AgNiF3 [Pnma] by HSE06 -> calculated lowest direct bandgap 3.90 eV
monoclinic Na₅SrTaP₄ (sodium strontium tantalum phosphide) [No. 9] by r2SCAN shifted to the HSE06 gap -> b-axis refractive index at 589 nm 2.95, refractive index at 589 nm for light polarized at 33° to a 2.98, n(589 nm) at 33° from c 3.03
monoclinic Pd-Ag compound Pd₂Ag₅ [No. 15] by r²SCAN -> cell volume per atom 16.5 Å³/atom
monoclinic InRbP₂Se₇ [No. 5] by r2SCAN+rVV10 -> In quadrupolar coupling constant CQ (absolute value) 46.3 MHz, highest ν_NQR(In) 7.63 MHz, electric field gradient (EFG) Vzz at phosphorus nuclei 2.69 ×10²¹ V/m², asymmetry parameter of the electric field gradient at P 0.16
tetragonal Nb-Ni compound NbNi₂ [No. 139] by r²SCAN (remark: metallic, and in good metals electrons carry most of the heat) -> B/G ratio 3.01, longitudinal wave speed cL 5.92 km/s, S-wave velocity VS 2.84 km/s, average sound velocity 3.20 km/s, Debye temp. 405 K, minimal lattice thermal conductivity (k_min) 1.2 W/m-K
tetragonal La₂FeRuSi₂ (lanthanum iron ruthenium silicide) [No. 115] by r²SCAN -> dNN(Fe–Si) 2.39 Å, dNN(Ru–Si) 2.39 Å, dNN(La–Fe) 3.05 Å
trigonal Cs₃F₂Cl(11-20) slab [No. 164], d_slab = 11.0 Å by TM -> surface ionisation energy 5.09 eV
orthorhombic Sc-Pt-Cu compound ScPtCu [No. 63] by r²SCAN -> Sc 3d partial density of states at the Fermi level per eV per Sc atom 0.51, Pt 5d partial density of states at the Fermi level per eV per Pt atom 0.14, Cu 3d partial density of states at the Fermi level per eV per Cu atom 0.080
TaNb14V [P4/mmm] by r²SCAN -> cell volume per atom 17.9 Å³/atom
rhombohedral InGeTe₃ [No. 148] by r2SCAN+rVV10 and r2SCAN -> frequency of the strongest IR mode 110 cm⁻¹, band strength A of the most intense IR absorption 359 km/mol, ΣI_IR 772 km/mol, highest polar longitudinal optical phonon frequency 240 cm⁻¹
monoclinic K₂VO₆P [No. 14] by r²SCAN -> per-atom electron population of the occupied K(3p) states 6.0, normalized first moment of the occupied K 3p projected density of states about the VBM -10.71 eV, per-atom electron population of the occupied V(3d) states 3.0, normalized first moment of the occupied V 3d projected density of states about the VBM -2.62 eV, per-atom electron population of the occupied P(3p) states 1.0, normalized first moment of the occupied P 3p projected density of states about the VBM -4.49 eV
trigonal Co-Ni-Cu compound CoNi₃Cu₂ [No. 164] by HSE12s -> calculated bandgap 0.00 eV
orthorhombic Na₄Ba₂SrAs₄ (sodium barium strontium arsenide) [No. 71] by r2SCAN+rVV10 -> average atomic basin volume of sodium from Bader analysis 9.5 Å^3, average atomic basin volume of barium from Bader analysis 29.4 Å^3, average atomic basin volume of strontium from Bader analysis 22.6 Å^3, average atomic basin volume of arsenic from Bader analysis 43.4 Å^3
orthorhombic La₂RuSi₃ (lanthanum ruthenium silicide) [No. 69] by r²SCAN -> electric field gradient (EFG) Vzz at ruthenium nuclei 15.6 ×10²¹ V/m², asymmetry parameter of the electric field gradient at Ru 0.16, Ru quadrupolar coupling constant CQ (absolute value) 173 MHz, highest ν_NQR(Ru) 51.7 MHz
tetragonal Co-Zn compound CoZn₄ [No. 87] by r²SCAN -> G-modulus 52.6 GPa, E 138 GPa, Poisson's ratio (μ) 0.31, ρ 8.21 g/cm3, bulk modulus 121 GPa, universal anisotropy index A^U 3.3
tetragonal Ba-Ag-Al-Sn compound BaAgAlSn₂ [No. 119] by r²SCAN -> electric field gradient (EFG) Vzz at barium nuclei 2.63 ×10²¹ V/m², asymmetry parameter of the electric field gradient at Ba 0.00, Ba quadrupolar coupling constant CQ (absolute value) 15.0 MHz, highest ν_NQR(Ba) 7.51 MHz, electric field gradient (EFG) Vzz at silver nuclei -3.42 ×10²¹ V/m², asymmetry parameter of the electric field gradient at Ag 0.00
tetragonal Ca₄AsNSe [No. 107] by r²SCAN -> static εr 22.7
CuInW2O8 [C2/c], F on O's site, site 8f at 0.13 0.32 0.1 by r2SCAN with HSE06 band edges -> number of unpaired electrons in the +1 charge state 0.00, number of unpaired electrons in the 0 charge state 1, number of unpaired electrons in the -1 charge state 0.00
MgIn6Ga8 [R-3] by r²SCAN -> L* 94, a* (CIELAB colour) 0.00, CIE b* 0.00, CIELAB chroma 1
tetragonal Hf-Zr-Mo-Zn compound HfZrMoZn [No. 99] by r²SCAN -> density of states at the Fermi level with spin-orbit coupling 0.86 per eV per atom
BaCu₂O₂(001) grown on Cu₂CdSnS₄(001) by r2SCAN+rVV10 with HSE06 band edges -> valence band discontinuity ΔEv (positive if higher in the film) 0.03 eV, conduction band discontinuity ΔEc (positive if higher in the film) 1.54 eV
CrB [Cmcm] by PBE -> formation energy from the elements -0.52 eV atom⁻¹ [measured: formation enthalpy = -75.4 kJ/mol (orthorhombic)]
titanite-type TaAlCaO₅ by r²SCAN -> per-atom electron population of the occupied Al(3p) states 0.7, normalized first moment of the occupied Al 3p projected density of states about the VBM -3.07 eV, per-atom electron population of the occupied Ta(5d) states 2.3, normalized first moment of the occupied Ta 5d projected density of states about the VBM -3.57 eV, per-atom electron population of the occupied O(2p) states 5.1, normalized first moment of the occupied O 2p projected density of states about the VBM -2.04 eV
amorphous Ge41Se59 by r2SCAN with HSE06's shift (remark: a learned potential made the glass; this method failed a lab check: Tauc gap, between like materials) -> calculated optical band gap (Tauc) 1.258 eV
triclinic CaPO₃F·2H₂O [No. 2] by r2SCAN+rVV10 and r2SCAN -> dimensionless Fröhlich coupling strength for electrons 2.68, electron polaron stabilization energy 191 meV, electron-polaron mass m_pol 0.91 m_0, hole Fröhlich coupling constant 10.2, average longitudinal optical (LO) phonon energy 69 meV
monolayer GaTe contacted by TiN(110) by r2SCAN+rVV10 -> work per unit area to rigidly separate the interface 1.039 J m-2, equilibrium interlayer distance deq 2.684 Å, contact work function 3.058 eV, vacuum-level shift ΔE_vac upon sheet adsorption 0.927 eV
monoclinic AgCo₂GaF₈ (silver cobalt gallium fluoride) [No. 12] by r2SCAN+U -> E_hull 75 meV/atom, ρ 4.92 g/cm3
tetragonal Sn₃O₄ (tin oxide) [No. 135], Cl substitutional on O (ClO), Wyckoff position 8g (0.33, 0.83, 0.25) by r2SCAN with HSE06 band edges -> (+/−) defect level above the top of the valence band 1.76 eV, (+/−) defect level below the bottom of the conduction band 0.60 eV
Nd2Mn2O7 [Fd-3m] by r2SCAN+U -> formation energy from the elements -2.75 eV atom⁻¹
tetragonal Sc-Mg-Pd-Al compound Sc₂MgPd₄Al(101) slab [No. 123], terminated by 2 Sc, with 2 Pd beneath and, on the other side, terminated by 2 Pd, with MgAl beneath by r²SCAN -> mean specific surface energy 1.52 J m-2, mean direction-averaged surface stress (tensile positive) 2.0 N/m
orthorhombic LiNa₃P₂O₇(010) slab [No. 20], Li-terminated, with a half-occupied layer of Na and 2 O beneath by r²SCAN -> γ_surf 0.55 J m-2
theta-Al₂O₃, pair made of a Ga substitutional on Al and a Ga substitutional on Al (GaAl–GaAl) by HSE06 (remark: shallow levels aren't counted) -> most positive stable charge state 0 e